Simulation summary

| Compound | Space group | Method | Result |
|---|---|---|---|
| CrAsSe | P2₁3 | DFT (r2SCAN) | mean on site force constant (Cr) 165 N/m; mean on site force constant (As) 153 N/m; mean on site force constant (Se) 146 N/m |
| GaAl3O6 | P-1 | DFT (r2SCAN) | mean on site force constant (Ga) 405 N/m; mean on site force constant (Al) 356 N/m; mean on site force constant (O) 298 N/m |
| Cs₂HAsO₄·2H₂O | P2₁/c | DFT (r2SCAN) | mean on site force constant (Cs) 33 N/m; mean on site force constant (H) 238 N/m; mean on site force constant (As) 797 N/m; mean on site force constant (O) 352 N/m |
| Mg₃Hf₂ZrN₆ (magnesium hafnium zirconium nitride) | C2/m | DFT (r2SCAN) | mean on site force constant (Mg) 126 N/m; mean on site force constant (Hf) 319 N/m; mean on site force constant (Zr) 318 N/m; mean on site force constant (N) 215 N/m |
| Rb₂Pt(CN)₄ | Imma | DFT (r2SCAN) | mean on site force constant (Rb) 27 N/m; mean on site force constant (Pt) 430 N/m; mean on site force constant (C) 740 N/m; mean on site force constant (N) 620 N/m |
| VRhAs (vanadium rhodium arsenide) | Pnma | DFT (r2SCAN) | mean on site force constant (V) 118 N/m; mean on site force constant (Rh) 201 N/m; mean on site force constant (As) 216 N/m |
| Y₄Zr₃O₁₂ (yttrium zirconium oxide) | P1 | DFT (r2SCAN) | mean on site force constant (Y) 248 N/m; mean on site force constant (Zr) 328 N/m; mean on site force constant (O) 188 N/m |
| YBiO₄ (yttrium bismuth oxide) | P2/c | DFT (r2SCAN) | mean on site force constant (Y) 206 N/m; mean on site force constant (Bi) 422 N/m; mean on site force constant (O) 179 N/m |